Calculated properties

Q: What does r2SCAN+rVV10 give for TaNi2TeSe2 in P21/m?
A: The Ni–Se nearest-neighbor distance is 2.35 Å, the Ni–Te nearest-neighbor distance is 2.50 Å and the Ta–Se nearest-neighbor distance is 2.50 Å.